First-principles data

SnGe2Te3 [Cm] by GGA-PBEsol → unit cell volume 332.2 Å³, number of formula units Z 2, volume per atom 27.68 Å³
CsZnI3 [Cmc2_1] by PBEsol+D3(BJ) (remark: doubtful: it relaxed to a cell whose proportions differ from the given one's by over 8%) → unit cell volume (20 atoms) 758.3 Å³
AuIrSe2 [R-3m] by LDA → unit cell volume (hexagonal axes) 260.8 Å³, number of formula units Z 3, volume per atom 21.73 Å³
Zr2ZnAl [I4/mmm] by TM → unit cell volume (8 atoms) 147.9 Å³
B4PAs2Sb [R3m] by MACE-MPA-0 (machine-learned potential) → unit cell volume (hexagonal axes, Z = 3) 347.5 Å³, volume per atom 14.48 Å³
Ca2NiRh [Immm] by HISS → unit cell volume (8 atoms) 157.8 Å³
K2NaNb3Se9 [P3m1] by GGA-PBEsol → unit cell volume (Z = 1) 404.7 Å³
Ti2Co [I4/mmm] by EAM (force field) → unit cell volume 92.26 Å³, number of formula units Z 2
Be2F3I [Cm] by PET-OMAD-S+D3(BJ) (machine-learned potential) → unit cell volume 220.1 Å³, number of atoms in the cell 12
CrAlGe [P3_212] by r²SCAN → unit cell volume (Z = 3) 132.2 Å³
RbCuC2 [P4_2/mmc] by r2SCAN+rVV10 → unit cell volume (Z = 2) 193.3 Å³, volume per atom 24.17 Å³
Ti5B4C3 [P-3m1] by r²SCAN → unit cell volume (12 atoms) 112.2 Å³
HfNbN [P4/nmm] by HSE → unit cell volume (6 atoms) 84.00 Å³
ordered In0.5Al0.25Ga0.25N [P3m1] by GFN1-xTB (tight binding) → unit cell volume 119.3 Å³, number of atoms in the cell 8
CsScSe2 [R-3m] by r2SCAN+rVV10 → unit cell volume (hexagonal axes, 12 atoms) 344.6 Å³
SrCuH [Cmcm] by r²SCAN → unit cell volume 237.2 Å³, number of atoms in the cell 12
Cs7Sn7SbSe12 [R3] by rev-vdW-DF2 → unit cell volume (hexagonal axes, Z = 3) 3059 Å³
Mo2Ge [P-3m1] by vdW-DF2 → unit cell volume 50.40 Å³, number of formula units Z 1, volume per atom 16.80 Å³
PbGeS3 [P2_1/c] by rev-vdW-DF2 → unit cell volume (Z = 4) 497.6 Å³
Sc2In2AlN5 [Cm] by PET-OMat-S+D3(BJ) (machine-learned potential) → unit cell volume 224.7 Å³, number of formula units Z 2
SrReF6 [R-3m] by SevenNet-0 (machine-learned potential) → unit cell volume (hexagonal axes) 340.0 Å³, number of formula units Z 3
BaRh3Cu2 [P6/mmm] by MACE-MPA-0 (machine-learned potential) → unit cell volume 108.9 Å³, number of atoms in the cell 6
MgSb2 [P2_1/c] by r2SCAN+rVV10 → unit cell volume 852.0 Å³, number of atoms in the cell 24
LaPt2Ge2 [I4/mmm] by HSE12 → unit cell volume 195.4 Å³, number of formula units Z 2
4Hb-TaS2 [P6_3/mmc] by r2SCAN+D3(BJ) → unit cell volume (Z = 4) 229.7 Å³, volume per atom 19.15 Å³
Cs2GaAlH6 [C2/m] by r²SCAN → unit cell volume 815.2 Å³, number of atoms in the cell 40
ordered Mg0.5Zn0.5LaAl [Immm] by r²SCAN → unit cell volume 300.2 Å³, number of atoms in the cell 12
vacancy-ordered double perovskite Rb2SnBr6 by SevenNet-0 (machine-learned potential) → unit cell volume 1322 Å³, number of atoms in the cell 36
Sr4NbSnTi2O12 [I4/mmm] by LDA → unit cell volume (Z = 2) 490.1 Å³
Si(OH)F3 [C222_1] by r2SCAN+rVV10 → unit cell volume (Z = 4) 206.2 Å³
Ag16Cu8RuP7Se32 [P1] by r²SCAN → unit cell volume (Z = 1) 1468 Å³
Pb3InS3Br [P3m1] by r2SCAN+rVV10 → unit cell volume (Z = 1) 226.8 Å³, volume per atom 28.35 Å³